Calculated properties

Al$_2$NiS$_4$ [Imma, orthorhombic] by r²SCAN and HSE06 => static dielectric constant 11.0
La$_5$Sr$_4$C$_{18}$ [C2/m, monoclinic] by r2SCAN => density 4.38 g/cm³, cohesive energy 6.30 eV/atom, states at Fermi level 0.19 per eV per atom
CoFeGe2O6 [C2/c, no. 15], at a temperature of 300 K by r²SCAN+U => median free path (heat carriers) 51 nm, median speed (heat carriers) 3.2 km/s, median lifetime (heat carriers) 13 ps
InNiC [P-3m1, trigonal] by r2SCAN => formation energy -0.07 eV per atom
BaSr2As2S6 [Cc], (010) surface, against: CdTe by band alignment in G0W0 (on r²SCAN's bands) => surface ionisation energy by G0W0 6.27 eV, surface electron affinity by G0W0 2.85 eV, barrier for electrons from CdTe by G0W0 at the most stable face 1.64 eV, barrier for holes from CdTe by G0W0 at the most stable face -0.01 eV, limiting barrier from CdTe by G0W0 -0.01 eV
AgNCO [Cmcm], -0.8% biaxial strain in the (010) plane by HSE06+D3 (remark: doubtful: it relaxed to a cell whose proportions differ from the given one's by over 8%) => calculated smallest direct gap 3.770 eV, energy relative to the unstrained cell 0.303 meV/atom, mean in-plane stress, positive in tension -0.244 GPa
ScYSrTe$_4$ [P2/m, monoclinic] by r²SCAN, at 300 K with vibrations => volume at 300 K with vibrations by r2SCAN 35.39 Å³ per atom
Pu2C3-type yttrium sesquicarbide, negative charge carriers (e⁻) by r²SCAN+SOC (remark: The undoped crystal's own electrons and holes change the coefficient by 10 μV/K or more up to 10²¹ per cm³ at 300 K, up to 10²¹ at 600 K and up to 10²¹ at 900 K, and the second set's often at heavier doping and lower temperature too. Those values hang on the overlap, and on giving electrons and holes the same relaxation time. r2SCAN can close a real gap. HSE06 gives these bands no gap) => highest power factor over relaxation time (300 K) 4.3 ×10¹⁰ W/(m K² s), highest power factor over relaxation time (600 K) 8.8 ×10¹⁰ W/(m K² s), highest power factor over relaxation time (900 K) 10 ×10¹⁰ W/(m K² s)